DFT results

Q: What does r²SCAN give for Y$_5$TiP$_6$ [C2/m, monoclinic]?
A: The C46 is 19.9 GPa.

Q: What does PBEsol with spin–orbit coupling give for HfCuGe [I4/mmm, tetragonal]?
A: The a-axis plasma energy is 4.4 eV and the ω$_p$ (E ∥ c) is 3.8 eV.

Task: estimate the r²SCAN result for Ni5Cu2Sb [I4/mmm].
Answer: electron occupation of the 3d subshell per nickel atom 9.0, Ni 3d-band center vs. E$_F$ (occupied states) -1.77 eV, electron occupation of the 3d subshell per copper atom 9.7, Cu 3d-band center vs. E$_F$ (occupied states) -2.92 eV, electron occupation of the 5s subshell per antimony atom 1.6 and Sb 5s-band center vs. E$_F$ (occupied states) -11.09 eV

Task: estimate the r²SCAN result for Ca$_2$Rh$_5$GaP$_2$ [P4/mbm, tetragonal].
Answer: distance between the nearest rhodium and phosphorus atoms 2.34 Å, distance between the nearest calcium and phosphorus atoms 2.73 Å and distance between the nearest rhodium and gallium atoms 2.75 Å

Q: What does r²SCAN give for Zr$_5$Te [C2/m, monoclinic]?
A: The lowest optical phonon frequency at Γ (imaginary shown as negative) is 70.24 cm-1.

Q: What does r²SCAN with HSE06 band edges give for W on Ta's site in LiTa3O8 [C2/c] (site 8f at 0.24 0.09 0.75)?
A: The number of unpaired electrons in the +1 charge state is 0.00, the number of unpaired electrons in the 0 charge state is 1 and the number of unpaired electrons in the -2 charge state is 1.

Task: estimate the r²SCAN result for Ca$_3$VN$_3$ [Cmcm, orthorhombic].
Answer: bulk modulus K 94 GPa

Q: What does r²SCAN+rVV10 give for C10H12S4 [P-1]?
A: The distance to the convex hull is 149 meV/atom, the energy of cohesion is 4.52 eV per atom and the D$_{calc}$ is 1.58 g/cm^3.

Q: What does r²SCAN+U give for UP₂O₇ [P1, #1]?
A: The spontaneous polarization is 0.0 μC/cm² and the upper-bound estimate of the polarization reversal barrier E$_b$ is 8.5 meV/atom.

Q: What does PET-OMAD-S (machine-learned potential) give for pyrochlore La$_2$Sn$_2$O$_7$ (uniaxial strain ε = -3% along [110])?
A: The E$_{strain}$ is 7.715 meV/atom and the σ (uniaxial, tension positive) is -5.633 GPa.

Task: estimate the r²SCAN+rVV10 shifted to the HSE06 gap result for Sr$_4$P$_2$IBr [R$\bar{3}$m, rhombohedral].
Answer: refractive index extrapolated to infinite wavelength 2.27, optical permittivity ε$_{opt}$ 5.17, refractive index at a wavelength of 589 nm 2.52, optical birefringence (λ → ∞) 0.006, Δn at 589 nm 0.063 and threshold energy for direct absorption of 1 per micrometer 2.38 eV

Task: estimate the r²SCAN result for Ag2Ga3Al4 [C2/m].
Answer: volume-normalized absorption cross section of a small nanosphere in water (400–700 nm) 5.3 μm²/μm³ and volume-normalized absorption cross section of a small nanosphere in water (700–1350 nm) 1.2 μm²/μm³

Q: What does HSE give for the (110) surface plane of BaGe$_2$F$_6$ [C2/c, monoclinic] (terminated by half a layer of F over GeF, from the bulk band edges)?
A: The CBM depth below vacuum is 1.27 eV.

Task: estimate the r²SCAN result for ZrCuAuAl [P-6m2].
Answer: electron occupation of the 4d subshell per zirconium atom 3.2, Zr 4d-band center vs. E$_F$ (occupied states) -2.63 eV, electron occupation of the 3d subshell per copper atom 9.7, Cu 3d-band center vs. E$_F$ (occupied states) -3.60 eV, electron occupation of the 5d subshell per gold atom 9.5 and Au 5d-band center vs. E$_F$ (occupied states) -6.01 eV

Task: estimate the r²SCAN+U result for La$_2$MnGaO$_6$ [P2$_1$/c, monoclinic].
Answer: electron effective mass for density of states calculations 1.7 m_e, electron effective density of states (Nc) at room temperature 5.6e+19 per cm³, energy distance to the next-lowest conduction band with the same spin orientation 0.00 eV, E$_{CBM}$(opposite spin) − E$_{CBM}$ 1.78 eV, effective mass (holes) 1.3 m_e and m$_{dh}$* 1.0 m_e

Task: estimate the r²SCAN+rVV10 result for FrTl$_4$Cl$_5$ [Immm, orthorhombic].
Answer: m$_h$* along a 0.65 m_e, hole effective mass along the b axis 0.67 m_e and c-axis hole mass m$_h$,c 3.9 m_e

Q: What does r²SCAN give for CaPtO$_3$ [P6$_3$22, hexagonal]?
A: The distance to the convex hull is 82 meV/atom, the energy of cohesion is 4.97 eV per atom, the D$_{calc}$ is 6.84 g/cm^3 and the ΔE$_f$ with SOC is -1.727 eV per atom.

Q: What does r²SCAN give for CrMnB$_3$ [Cmcm, orthorhombic]?
A: The V/N is 8.0 Å3/atom.

Task: estimate the r²SCAN with spin–orbit coupling result for p-type carriers in CuTaS$_3$ [Pnma, orthorhombic] (remark: The undoped crystal's own electrons and holes change the coefficient by 10 μV/K or more up to 10¹⁹ per cm³ at 600 K and up to 10²⁰ at 900 K, and the second set's often at heavier doping and lower temperature too. Those values, of which some even have their sign reversed, hang on the gap, and on giving electrons and holes the same relaxation time. r2SCAN usually makes a gap too narrow).
Answer: peak relaxation-time-normalized power factor at room temperature 13 ×10¹⁰ W/(m K² s), peak relaxation-time-normalized power factor at 600 K 29 ×10¹⁰ W/(m K² s) and peak relaxation-time-normalized power factor at 900 K 41 ×10¹⁰ W/(m K² s)

Task: estimate the r²SCAN with spin–orbit coupling result for p-type carriers in Cu$_2$InAlSe$_4$ [I$\bar{4}$, tetragonal] (remark: The undoped crystal's own electrons and holes change the coefficient by 10 μV/K or more up to 10¹⁸ per cm³ at 600 K and up to 10¹⁹ at 900 K, and the second set's often at heavier doping and lower temperature too. Those values, of which some even have their sign reversed, hang on the gap, and on giving electrons and holes the same relaxation time. r2SCAN usually makes a gap too narrow. HSE06 gives these bands a gap of 1.42 eV).
Answer: Seebeck coefficient (1e+18 cm⁻³ doping, 900 K) -131 uV/K, Seebeck coefficient (1e+19 cm⁻³ doping, 900 K) 507 uV/K, Seebeck coefficient (1e+20 cm⁻³ doping, 900 K) 375 uV/K and Seebeck coefficient (1e+21 cm⁻³ doping, 900 K) 188 uV/K

Task: estimate the r²SCANh result for ZnAc$_2$O$_4$ [I4/mmm, tetragonal] ((001) plane strained biaxially by +1%, remaining dimensions unchanged).
Answer: computed bandgap energy 2.30 eV

Task: estimate the r²SCAN result for the (010) surface plane of CrCo$_5$ [Amm2, orthorhombic] (slab thickness = 7.4 Å) (remark: doubtful).
Answer: vacuum work function 4.43 eV

Task: estimate the vdW-DF-C09 result for Lu$_4$Ir$_2$AgAuC$_2$ [I4/mmm, tetragonal].
Answer: computed bandgap energy 0.00 eV

Q: What does HSE give for Ge$_3$S$_5$Te [P31m, trigonal] (remark: doubtful: it includes the strain energy of another functional's geometry)?
A: The heat of formation is -0.14 eV per atom.